At the DFT-PBEsol level, Sc₂TaNbO₈ (Pnc2) (under 4 GPa) (remark: doubtful) shows a mh* (harmonic average over directions) of 0.880 m_e.